Free holes in In₄Te₃ (tetraindium tritelluride) [Pnnm] was studied in HSE06 with spin–orbit coupling, where its highest power factor over relaxation time (with a coefficient of at least 100 microvolt per K, 300 K) equals 2.6 ×10¹⁰ W/(m K² s).